Calculated properties

Formula  Symmetry  Case  Functional  Volume [Å³/atom]
Ca1 Li1 Pa1 S4  Imma, no. 74  -  r2SCAN+rVV10  25.2
Ga1 Mg2 Si3 Y6  I4mm, no. 107  -  r2SCAN+D3(BJ)-ATM  23.3
Cr1 Ni3 Te4  R3m, no. 160  parallel spin alignment  LDA  21.3
Ruddlesden-Popper Sr2ZrO4  I4/mmm, no. 139  -  r2SCAN+rVV10  15.3
C1 Cs1 Np1 O5  P63/mmc, no. 194  -  r²SCAN  17.3
Gd7 H1 O15 Sc8 Sr1  Cm, no. 8  -  HSE  17.6
La4PdPS2  P2/m  -  HSE  26.6
Cu3 Pd3 Sc2  Pmmm, no. 47  -  r²SCAN  14.8